First-principles data

* Cl8H2Rb in C2/m, no. 12: r²SCAN+rVV10 volume 25.6 A^3/atom
* Mn5Ni8Sn3 in R-3m, no. 166: DFT (r2SCAN) saturation magnetisation μ_0M_s 1.25 T, spin polarization P at the Fermi energy -34 %